Computed values

tetragonal scheelite BiVO4 (I41/a) / r2SCAN+rVV10 / unit-cell volume 302.2 Å³ / number of atoms in the cell 24
Pt₂Ge₃SeTe₄ (No. 44) / DFT-PBEsol / volume of the conventional unit cell (20 atoms) 445.7 Å³ / volume per atom 22.29 Å³